First-principles data

r²SCAN+rVV10 shifted to the HSE06 gap gives tetragonal BaSe2 [I4/mmm, No. 139] a calculated absorption threshold measured from the band-gap energy of 0.10 eV, a direct absorption edge (α = 10 μm⁻¹) of 2.81 eV, a direct-transition absorption coefficient α(589 nm) of 2.0 per μm and a maximum theoretical PV efficiency for a 0.5-micrometer-thick absorber (direct absorption only) of 19.5 %.
dielectric-dependent PBE0 predicts that amorphous Y2Zr2O7 on 4H-SiC (remark: a learned potential made the glass) has a calculated insulator bandgap Eg of 5.725 eV.
r²SCAN+rVV10 gives I4/mmm MoSi2(001) on Pnma Ca3AsN(001), fit 2 a d_min (film–substrate) of 2.70 angstrom and an interface dipole potential of 2.45 eV.
DFT (r2SCAN) predicts that tetragonal TiTcGa [I4mm, No. 107] has an average QTAIM atomic volume of Ti of 9.8 Å^3, an average QTAIM atomic volume of Tc of 19.5 Å^3 and an average QTAIM atomic volume of Ga of 15.1 Å^3.
MS2 gives tetragonal TiAuAl2 [P4/mmm, No. 123] a ΔHf of -0.55 eV/atom.
HSE06 with spin–orbit coupling predicts that hole carriers in monoclinic La2AlN3 [C2/c, No. 15] has a (S²σ/τ)_max at T = 300 K of 14 ×10¹⁰ W/(m K² s), a (S²σ/τ)_max at T = 600 K of 25 ×10¹⁰ W/(m K² s) and a (S²σ/τ)_max at T = 900 K of 32 ×10¹⁰ W/(m K² s).
r²SCAN+rVV10 gives monoclinic Ni2CoSe4 [Cm, No. 8] a volume of 16.5 Å3/atom.
DFT (r2SCAN) gives triclinic LaCoN3 [P-1, No. 2] a bulk elastic modulus of 73 GPa.